Computed values

r2SCAN+rVV10 gives Ge2SiSe6 (C2/c, No. 15) a BTE-calculated LTC along the a axis at room temperature using r2SCAN of 1.24 W/m·K, a b-axis lattice thermal conductivity at room temperature from the Boltzmann transport equation with r2SCAN of 0.89 W/m·K, a κL,c(300 K) from DFT (r2SCAN) + phonon BTE of 0.93 W/m·K, a Λ50 at room temperature (phonon BTE, r2SCAN) of 14.0 nm, an average lattice thermal conductivity κL at room temperature without isotope scattering (Boltzmann transport equation, r2SCAN) of 1.04 W/m·K and a proportion of heat-carrying phonon scattering due to four-phonon interactions in an r2SCAN BTE calculation at room temperature of 21.4 %.